Computed values

Q: What does r²SCAN give for a neutral vacancy on the O sublattice in Hf5SrBa4O15 in R-3m?
A: The change in net spin moment caused by a single vacancy is 0.00 μB.

Q: What does r2SCAN+rVV10 give for a WSeS/BiOBr heterobilayer?
A: The binding energy between the layers is 13.9 meV/Å^2, the d_int is 3.42 angstrom and the interfacial dipole shift is 0.0522 eV.

Task: estimate the r2SCAN+U result for AlFeAg2O4 in P-3m1.
Answer: elastic constant C11 259 GPa, elastic constant C12 87.6 GPa, elastic constant C13 82.9 GPa, elastic constant C33 458 GPa, elastic constant C44 13.9 GPa and elastic constant C14 -1.2 GPa

Task: estimate the r²SCAN result for Ru2La3Si4 in C2/m.
Answer: plasma energy ħω_p 2.61 eV, root-mean-square Fermi velocity 3.09 ×10⁵ m/s, electrical resistivity times electron MFP 23.9 ×10⁻¹⁶ Ω m², ħω_p,min 1.98 eV, ωp,max 2.95 eV and ρλ product along the best axis 19.4 ×10⁻¹⁶ Ω m²

Task: estimate the r²SCAN result for Nb2Co2Ga in P4/mbm.
Answer: ε″ (interband, 0.5 eV) 70, ε″ (interband, 0.75 eV) 50, ε″ (interband, 1 eV) 36, ε″ (interband, 1.25 eV) 33, ε″ (interband, 1.5 eV) 35 and ε″ (interband, 2 eV) 35

Q: What does r2SCAN+rVV10 give for SO2ClF in Pca21?
A: The F 2p PDOS per atom integrated over occupied states is 5.4 and the DOS-weighted average of E − E_VBM over occupied F 2p states is -4.79 eV.

Task: estimate the r²SCAN result for Hf6RuAs2 in P-62m.
Answer: Hf-5d N(EF) per eV per Hf atom 0.84, Ru-4d N(EF) per eV per Ru atom 0.66, As-4s N(EF) per eV per As atom 0.011 and As-4p N(EF) per eV per As atom 0.070

Q: What does r2SCAN with HSE06 band edges give for a vacancy on the O sublattice in Mg2OSe in Pmmn (remark: further charges may be stable)?
A: The emission FWHM at 300 K for hole capture in charge state 0 is 0.55 eV.

Q: What does HSE give for In3Hg2CeBr6 in C2/m?
A: The computed band gap is 0.00 eV.

Q: What does GGA-PBEsol give for Sc2InAl2N5 in R3m?
A: The average electron effective mass is 0.46 m_0.

Task: estimate the HSE06+SOC result for electron transport in CuSrSb in P63/mmc.
Answer: S (600 K, doping 1e+18 cm⁻³) 72 μV/K, S (600 K, doping 1e+19 cm⁻³) -185 μV/K, S (600 K, doping 1e+20 cm⁻³) -328 μV/K and S (600 K, doping 1e+21 cm⁻³) -155 μV/K

Task: estimate the r2SCAN+rVV10 with HSE06 band edges result for Cs vacancy in Cs3Tb2DyS6 in C2/m (site 4g at 0 0.33 0) (remark: further charges may be stable).
Answer: number of unpaired electrons in the 0 charge state 1 and number of unpaired electrons in the -1 charge state 0.00

Q: What does r²SCAN give for CoLi4 in I4/m?
A: The computed band gap is 0.00 eV.

Task: estimate the r2SCAN+rVV10 result for C13H9BrOS in P21.
Answer: distance to the convex hull 230 meV per atom, E_coh per atom 5.16 eV per atom and density 1.76 g/cm^3

Task: estimate the r²SCAN result for NbTaBaNaO5N in P4mm.
Answer: r2SCAN electronic dielectric constant 5.19

Task: estimate the r²SCAN result for AlAu6Y2 in P-3m1.
Answer: mean Bader basin volume V_Bader of Y 15.2 Å^3, mean Bader basin volume V_Bader of Au 23.9 Å^3 and mean Bader basin volume V_Bader of Al 6.4 Å^3